DFT results

diiron phosphide [P-62m] was studied in revPBE, where its polycrystalline shear modulus G equals 93.6 GPa, its isotropic Young's modulus equals 244 GPa, its polycrystalline Poisson's ratio ν equals 0.306, its stiffness matrix element C11 equals 336 GPa, its stiffness matrix element C12 equals 142 GPa and its stiffness matrix element C13 equals 159 GPa.

ZrCoNi4 [F-43m] was studied in r²SCAN, where its spontaneous magnetization equals 0.41 T and its spin polarization P at the Fermi energy equals -55 %.

Interstitial Be in Cd3BeTe4 [P-43m] (in the growth that favours it most) was studied in r²SCAN+rVV10 with HSE06 band edges, where its formation energy in the +2 charge state with the Fermi level at the valence band maximum equals -0.05 eV, its formation energy in the +1 charge state with the Fermi level at the valence band maximum equals 1.62 eV, its formation energy in the -1 charge state with the Fermi level at the valence band maximum equals 4.83 eV, its formation energy in the -2 charge state with the Fermi level at the valence band maximum equals 7.07 eV and its formation energy in the -3 charge state with the Fermi level at the valence band maximum equals 9.51 eV.

Within HSE06, C on S's site next to C on S's site in 2H-WS2 [P63/mmc] is found to have a μ_spin(q = 0) of 0 μB, a μ_spin(q = -1) of 1 μB and a μ_spin(q = -2) of 0 μB.

PbHfV2O8 [P-3m1] was studied in r²SCAN, where its in-plane (ab) electron effective mass equals 1.2 m0 and its effective mass of electrons along the crystallographic c axis equals 27 m0.

Within r²SCAN with HSE06 band edges, the BeTe(110)/Ba interface (remark: this method failed a lab check: a barrier's change between two contacts on one III–V crystal; this method failed a lab check: a barrier's change between two nitrides or other such compounds on Si or Ge) is found to have a barrier height Φ_Bn of 0.98 eV and a barrier height Φ_Bp of 1.42 eV.

CuPtTeO6 [C2/c] was studied in r²SCAN, where its d_NN(Te–O) equals 1.93 Å, its d_NN(Pt–O) equals 1.98 Å and its d_NN(Cu–O) equals 2.00 Å.

Within r²SCAN, Mo2TiSi3 [Amm2] (uniaxially strained by +1.5% along [010]) is found to have a lowest optical phonon frequency at Γ (imaginary shown as negative) of 113.7 cm⁻¹.

Within r²SCAN, a (01-13) slab of tin ditelluride [P-3m1] is found to have a γ_surf of 0.14 J/m2.

Within r²SCAN+U, alpha-Li3CrF6 is found to have a Pugh's ratio B/G of 1.84, a longitudinal speed of sound of 5.88 km/s, a S-wave velocity V_S of 3.30 km/s, a Debye velocity of 3.68 km/s, a Debye temperature θ_D of 510 K and a minimal lattice thermal conductivity (k_min) of 1.5 W m⁻¹ K⁻¹.

Within r²SCAN, Sc4P3S [Pm-3m] is found to have a n(Sc 3d) per atom summed over filled states of 1.8, an occupied Sc 3d band center relative to the Fermi level of -3.38 eV, a n(P 3p) per atom summed over filled states of 4.1, an occupied P 3p band center relative to the Fermi level of -3.20 eV, a n(S 3p) per atom summed over filled states of 4.8 and an occupied S 3p band center relative to the Fermi level of -5.15 eV.

The (001) surface of Rb2CdF4 [I4/mmm] (20.7 Å film) was studied in r²SCAN, where its E_vac − E_CBM equals 1.41 eV.

Within r²SCAN, RbSnS3 [P-1] is found to have a r2SCAN band gap without spin-orbit coupling of 1.82 eV.

Within r²SCAN+rVV10, Cs(NH3)2Cl [C2/c] is found to have an electron effective mass of 0.50 m0.

Pd6AlSe2 [I4mm] was studied in r²SCAN, where its K_0 equals 119 GPa.

Within r²SCAN, Sr2Ni4GeP3 [P4mm] is found to have a R(450 nm) of 33 %, a R(550 nm) of 45 %, a R(633 nm) of 55 % and a R(650 nm) of 57 %.

Within optPBE-vdW, ordered Hf0.5Zr0.5N [P6_3/mmc] is found to have a lowest optical phonon frequency at Γ (imaginary shown as negative) of 78.62 cm⁻¹.

RbMoO(PO4)Cl [P4/nmm] was studied in r²SCAN+U, where its electron density-of-states effective mass equals 10 m0, its effective density of states at the conduction band edge at 300 K equals 8.4e+20 cm^-3, its energy separation to the next conduction band of the same spin equals 0.00 eV, its m_h equals 6.6 m0, its hole density-of-states effective mass equals 7.6 m0 and its VB effective density of states at 300 K equals 5.3e+20 cm^-3.

Within r²SCAN, YPd7Sn2 [I4/mmm] is found to have a d_NN(Pd–Sn) of 2.66 Å and a d_NN(Y–Pd) of 2.90 Å.

Within r²SCAN, Y5Pt2Au2 [Cmce] is found to have an average Y Bader charge of 1.68 e, an average Pt Bader charge of -2.17 e and an average Au Bader charge of -2.04 e.

Within MACE-MPA-0 (machine-learned potential), CoNi2Ga [P4/mmm] (-3% uniaxial deformation along [001], cell otherwise fixed) is found to have a lowest optical phonon frequency at Γ (imaginary shown as negative) of 164.4 cm⁻¹.

Within r²SCAN, CrFeRuGa [Imm2] is found to have an atomization energy per atom of 4.37 eV atom⁻¹ and a density of 8.67 g/cc.

Interstitial Tl in KTlO2 [R-3m] (in the growth that favours it most) was studied in r²SCAN with HSE06 band edges (remark: further charges may be stable), where its formation energy in the +3 charge state with the Fermi level at the valence band maximum equals -0.37 eV and its formation energy in the +2 charge state with the Fermi level at the valence band maximum equals 1.17 eV.

Within r²SCAN, HfZr2Pt9 [P4/mmm] is found to have a plasma energy of 2.23 eV, an RMS Fermi velocity of 6.26 ×10⁵ m/s, a bulk resistivity × electron mean free path of 74.4 ×10⁻¹⁶ Ω m², a lowest plasma frequency ω_p of 2.17 eV, a highest plasma frequency ω_p in any direction of 2.26 eV and a ρλ product along the best axis of 73.3 ×10⁻¹⁶ Ω m².

Bi2RuO5 [P2_1/c] was studied in r²SCAN, where its hole effective mass along the a axis equals 0.30 m0, its hole effective mass along b equals 23 m0 and its hole effective mass perpendicular to the ab plane equals 44 m0.

Within PET-OMAD-S (machine-learned potential), Na2MgGeTe4 [I-42m] (remark: without LO-TO splitting) is found to have a highest Γ-point phonon frequency of 259 cm⁻¹.

Within r²SCAN with HSE06 band edges, germanium on the silicon site in sinoite (disilicon dinitride oxide) is found to have a (0/-2) charge transition level above the VBM of 5.27 eV and a (0/-2) charge transition level below the CBM of 1.33 eV.

A (100) slab of Na4Ge2Se5 [P-1] (outermost layer a half-occupied layer of Na, subsurface Se and Na, from the bulk band edges) was studied in r²SCAN+rVV10, where its E_vac − E_CBM equals 2.84 eV.

Ti8O5N3F8 [P4/mmm] was studied in r²SCAN, where its minimum principal-axis plasma energy ħω_p,min equals 2.55 eV, its principal plasma energy ratio ħω_p,mid/ħω_p,max equals 1, its total solar absorptance of a smooth, flat surface equals 58 %, its localized surface plasmon resonance quality factor −ε_1/ε_2 at 555 nm equals 0.00 and its reflectance at 555 nm equals 10 %.

Heusler Ir2MnAl [Fm-3m] was studied in r²SCAN, where its average Ir Bader charge equals -1.60 e, its average Mn Bader charge equals 0.98 e and its average Al Bader charge equals 2.21 e.

Within r²SCAN, CaAg3O4 [Pm-3n] is found to have a main component V_zz of the EFG tensor at Ag of 11.7 ×10²¹ V/m², an EFG asymmetry (Ag) of 0.00, a main component V_zz of the EFG tensor at Ca of 0.00 ×10²¹ V/m², a main component V_zz of the EFG tensor at O of -11.1 ×10²¹ V/m², an EFG asymmetry (O) of 0.00 and an O quadrupolar coupling constant C_Q (absolute value) of 6.87 MHz.

Mn on Al's site in Al2Se3 [Cc] (site 4a at 0 0.07 0, in the growth that favours it most) was studied in r²SCAN with HSE06 band edges, where its formation energy in the -2 charge state with the Fermi level at the valence band maximum equals 4.96 eV.